Calculations on Ta2LiNaO6 (R32) with r²SCAN yield a unit cell volume (hexagonal axes) of 338.3 Å³ and a number of formula units Z of 3.
With MACE-MPA-0 (machine-learned potential), we obtain for Cu2YMg2Ge2 (R-3m) a unit cell volume (hexagonal axes) of 386.5 Å³ and a number of atoms in the cell of 21.
Calculations on TcCs2F6 (P-3m1) with r²SCAN yield a unit cell volume of 167.0 Å³ and a number of formula units Z of 1.
With r²SCAN, we obtain for TiCsSeS2 (P-1) a unit cell volume of 318.1 Å³ and a number of formula units Z of 2.
With r2SCAN+rVV10, we obtain for MgCs2S3 (Cc) a unit cell volume (24 atoms) of 780.0 Å³ and a volume per atom of 32.50 Å³.
With HISS, we obtain for TlGeI3 (R-3) a unit cell volume (hexagonal axes) of 1352 Å³ and a number of atoms in the cell of 30.
With r²SCAN, we obtain for Cs2SbF5 (Cm) a unit cell volume (16 atoms) of 341.3 Å³ and a volume per atom of 21.33 Å³.
With r²SCAN, we obtain for HfZrN (P3m1) a unit cell volume (3 atoms) of 47.85 Å³ and a volume per atom of 15.95 Å³.
With GGA-PBE, we obtain for Ga9Co3Lu2 (Cmcm) a unit cell volume of 869.1 Å³ and a number of formula units Z of 4.
Calculations on C15 Al2Ca with r²SCAN yield a unit cell volume (Z = 8) of 509.4 Å³.
With SevenNet-0 (machine-learned potential), we obtain for Cu4LiMn7 (Pmm2) a unit cell volume (Z = 1) of 136.7 Å³.
Calculations on Ni2Zr3Si3Ge (Cm) with HSE yield a unit cell volume of 278.3 Å³ and a number of atoms in the cell of 18.
With GGA-PBEsol, we obtain for ZrC12 (Fm-3m) a unit cell volume (Z = 4) of 361.2 Å³.
With r²SCAN, we obtain for Ba2CaMoO6 (Fm-3m) a unit cell volume of 590.8 Å³ and a number of atoms in the cell of 40.
Calculations on Fe2RbCl2F5 (P21/m) with r2SCAN+rVV10 yield a unit cell volume of 383.2 Å³, a number of formula units Z of 2 and a volume per atom of 19.16 Å³.
Calculations on pyrite-type cobalt ditelluride with PET-OMAD-S (machine-learned potential) yield a unit cell volume of 241.5 Å³ and a number of atoms in the cell of 12.
Calculations on Mg5HgO6 (C2/m) with r²SCAN yield a unit cell volume (Z = 2) of 245.3 Å³.
With PET-OMAD-S (machine-learned potential), we obtain for chalcopyrite BeGeP2 a unit cell volume of 276.2 Å³, a number of atoms in the cell of 16 and a volume per atom of 17.26 Å³.
With r²SCAN, we obtain for TaSn11Sr4O16 (P1) a unit cell volume of 586.2 Å³, a number of atoms in the cell of 32 and a volume per atom of 18.32 Å³.
Calculations on cubic perovskite yttrium orthoaluminate with MACE-MPA-0+D3(BJ) (machine-learned potential) yield a unit cell volume (5 atoms) of 50.04 Å³.
With DFT-LDA, we obtain for AuAgCs3Cl2Br3 (I4mm) a unit cell volume (Z = 2) of 667.1 Å³.
Calculations on Zr5Y (Cm) with r²SCAN yield a unit cell volume (12 atoms) of 295.8 Å³.
With revPBE, we obtain for hafnium titanate (I41/a) a unit cell volume (24 atoms) of 265.6 Å³ and a volume per atom of 11.07 Å³.
Calculations on ZnPt2Y3 (P4/mmm) with r2SCAN-L yield a unit cell volume of 129.8 Å³ and a number of formula units Z of 1.